Within r²SCAN+rVV10, the hafnium telluride HfTe₄ (P4/mcc, No. 124) is found to have a ΔH_f of -0.58 eV per atom.
ordered Ru₂Ge₀.₅Si₀.₅ (P4/mmm, No. 123) was studied in HSE06, where its ΔH_f equals 0.06 eV per atom.
Within r²SCAN+rVV10, C₄H₂O₃Cl₂ (P1̄, No. 2) is found to have a ΔH_f of -0.56 eV per atom.
Within r²SCAN+rVV10, the barium lead telluride Ba₃PbTe₄ (Pmmm, No. 47) is found to have a ΔH_f of -1.68 eV per atom.
Within MACE-MPA-0+D3(BJ) (machine-learned potential), ordered ZnGe₀.₅Si₀.₅As₂ (I4̄, No. 82) is found to have a ΔH_f of -0.14 eV per atom.
Within AM05, the scandium zirconium phosphide ScZrP₂ (Fd3̄m, No. 227) (remark: doubtful: it includes the strain energy of another functional's geometry) is found to have a ΔH_f of -1.48 eV per atom.
the lead tin zinc selenide PbSn₂ZnSe₄ (P2/m, No. 10) was studied in N12 (remark: doubtful: it includes the strain energy of another functional's geometry), where its ΔH_f equals -0.33 eV per atom.
Within r2SCAN, Mn₂Fe₅ intermetallic (P1̄, No. 2) is found to have a ΔH_f of 0.11 eV per atom.